{"compound": "In8N2AsP3Sb2", "space_group": "C2", "method": "SCAN", "remark": "doubtful: it includes the strain energy of another functional's geometry", "formation energy [eV per atom]": -0.1}